We ran r²SCAN+rVV10 on triclinic NaAuI₆ [No. 2] and found that its in-plane m_e* is 1.9 m0, its density of states effective mass for electrons is 3.2 m0, its effective density of states in the conduction band at 300 K is 1.4e+20 cm⁻³, its CB1–CB2 separation is 0.68 eV, its hole effective mass m_p* is 1.1 m0 and its hole effective mass parallel to the layers is 1.3 m0.
When orthorhombic KBr·H₂O [No. 51] is calculated with r²SCAN+rVV10, the in-plane m_e* is 0.47 m0, the density of states effective mass for electrons is 0.45 m0, the effective density of states in the conduction band at 300 K is 7.6e+18 cm⁻³, the CB1–CB2 separation is 1.61 eV, the hole effective mass m_p* is 4.7 m0 and the hole effective mass parallel to the layers is 4.1 m0.